Calculated properties

[r²SCAN+D4] half-Heusler BiPdEr: shear modulus of a randomly oriented polycrystal = 43.9 GPa, E (polycrystalline average) = 114 GPa, orientation-averaged Poisson's ratio = 0.295, elastic stiffness constant C11 = 146 GPa, elastic stiffness constant C12 = 65.8 GPa, elastic stiffness constant C13 = 65.8 GPa [expt.: Young's modulus 110 GPa (half-Heusler, polycrystal, PEM)]
[r²SCAN+rVV10] KF (potassium fluoride) (space group #225): shear modulus of a randomly oriented polycrystal = 18.7 GPa, E (polycrystalline average) = 48.1 GPa, orientation-averaged Poisson's ratio = 0.288, elastic stiffness constant C11 = 85.6 GPa, elastic stiffness constant C12 = 14.1 GPa, elastic stiffness constant C13 = 14.1 GPa [expt.: shear modulus 16 GPa, Young's modulus 42.58 GPa (NaCl structure, polycrystal, 298 K, Voigt-Reuss-Hill average of single-crystal constants, from single-crystal elastic constants), Poisson's ratio 0.275 (rock salt, 295 K, Hill average of single-crystal constants, ultrasonic pulse), C11 65.6 GPa (single crystal, 300 K), C12 15 GPa (cubic, single crystal, 298 K)]